Computed values

Crystal	Symmetry	System	Method	Result
tetragonal NbRh3Ga2	P4/mmm, tetragonal	-	r2SCAN meta-GGA	stiffness coefficient c11 374 GPa; stiffness coefficient c12 133 GPa; stiffness coefficient c13 169 GPa; stiffness coefficient c33 346 GPa; stiffness coefficient c44 116 GPa; stiffness coefficient c66 84.3 GPa
monoclinic NiPS3	C2/m, monoclinic	(011) face, outermost layer S, subsurface S, NiP and S	r²SCAN+rVV10	outward displacement of the outermost S atoms relative to the slab centre -0.09 angstrom